DFT results

Formula	Space group	Functional	Result
NiCr2ZrO6	P2/c, monoclinic	r2SCAN+U	volume of the conventional unit cell (Z = 4) 400.8 Å³; volume per atom 10.02 Å³
HfRhIr	Pnma, orthorhombic	r²SCAN	volume of the conventional unit cell (12 atoms) 191.0 Å³
CsCuCrCl6	C2, monoclinic	r2SCAN+U+rVV10	volume of the conventional unit cell 515.3 Å³; number of atoms in the cell 18
defect chalcopyrite HgGa2Se4	-	HSEsol	volume of the conventional unit cell 352.5 Å³; number of formula units Z 2; volume per atom 25.18 Å³
Mg3CrPt12	P4/mmm, tetragonal	r²SCAN	volume of the conventional unit cell 241.1 Å³; number of formula units Z 1
Sn7S2Se2Te3	R-3m	GGA-PBEsol	volume of the conventional unit cell (hexagonal axes, Z = 3) 1149 Å³; volume per atom 27.37 Å³
Li2Zn(CO3)2	R-3, rhombohedral	r²SCAN	volume of the conventional unit cell (hexagonal axes, 33 atoms) 300.0 Å³
MgGeN2	I-42d	r²SCAN	volume of the conventional unit cell 187.5 Å³; number of atoms in the cell 16
Cd2SSe	P-4m2, tetragonal	LDA	volume of the conventional unit cell 103.7 Å³; number of formula units Z 1; volume per atom 25.92 Å³
TlPbI3	Cmcm	GGA-PBEsol	volume of the conventional unit cell 792.4 Å³; number of atoms in the cell 20; volume per atom 39.62 Å³
GdRh5Ga	R-3, rhombohedral	PBE+U	volume of the conventional unit cell (hexagonal axes, Z = 6) 700.1 Å³; volume per atom 16.67 Å³
AgAl	Pm, monoclinic	rMS-RPBEl	volume of the conventional unit cell (Z = 4) 132.3 Å³
Sr2Ca4OF10	R-3m	r²SCAN	volume of the conventional unit cell (hexagonal axes) 729.8 Å³; number of formula units Z 3; volume per atom 14.31 Å³
InGa2As3	P63mc, hexagonal	PBEsol+D3	volume of the conventional unit cell (12 atoms) 294.9 Å³
InGaAsBi	P3m1, trigonal	GGA-PBE	volume of the conventional unit cell 126.4 Å³; number of atoms in the cell 4; volume per atom 31.59 Å³
AlZr6N4	Cmcm, orthorhombic	r2SCAN+rVV10	volume of the conventional unit cell 629.6 Å³; number of formula units Z 4